Q: What does r2SCAN give for TiTeSe₄O₁₂ (P-1, triclinic)?
A: The conventional cell volume (18 atoms) is 271.3 Å³.